DFT results

monoclinic Y<sub>5</sub>Co<sub>4</sub>Al<sub>3</sub> intermetallic (space group Pm) / DFT-r2SCAN / volume of the unit cell (12 atoms) 236.0 Å³ / volume per atom 19.67 Å³
Ca3Au2Zn4Ga5 (space group Immm) / DFT-r2SCAN / volume of the unit cell 527.2 Å³ / number of atoms in the cell 28
tetragonal Ba<sub>4</sub>Sr<sub>2</sub>AlGaO<sub>2</sub> (space group I4/mmm) / DFT-r2SCAN / volume of the unit cell 614.6 Å³ / number of atoms in the cell 20 / volume per atom 30.73 Å³
tetragonal InAl<sub>2</sub>P<sub>2</sub>As (space group I-4m2) / DFT (LDA) / volume of the unit cell 267.2 Å³ / number of atoms in the cell 12 / volume per atom 22.27 Å³
tetragonal zirconium cobalt nickel silicide (ZrCoNiSi<sub>2</sub>) (space group I-4m2) / DFT-PBEsol / volume of the unit cell (Z = 2) 133.0 Å³
trigonal Na<sub>3</sub>H<sub>2</sub>F (space group P-3m1) / PET-MAD-S 1.6 (machine-learned potential) / volume of the unit cell 77.79 Å³ / number of atoms in the cell 6 / volume per atom 12.97 Å³
triclinic Sr<sub>39</sub>LaCu<sub>15</sub>CdO<sub>64</sub> (space group P1) / r2SCAN+U / volume of the unit cell (120 atoms) 1711 Å³
orthorhombic Pb<sub>3</sub>GeO<sub>8</sub> (space group Immm) / DFT-PBE / volume of the unit cell (Z = 2) 320.8 Å³ / volume per atom 13.37 Å³
orthorhombic barium copper oxide (BaCu<sub>2</sub>O<sub>4</sub>) (space group Pnma) / DFT-PBEsol / volume of the unit cell 431.2 Å³ / number of formula units Z 4
orthorhombic WPt intermetallic (space group Pmma) / MACE-MPA-0 (machine-learned potential) / volume of the unit cell (4 atoms) 61.49 Å³
trigonal Mg<sub>2</sub>Al<sub>2</sub>Te<sub>2</sub>Se<sub>3</sub> (space group P-3m1) / r2SCAN+rVV10 / volume of the unit cell 233.9 Å³ / number of atoms in the cell 9
Pt11Zn5 (space group P2/m) / DFT-r2SCAN / volume of the unit cell (Z = 1) 234.4 Å³